First-principles data

- monoclinic V₅Se₈ (space group C2/m, no. 12): r²SCAN mean atomic volume 20.3 Å³ per atom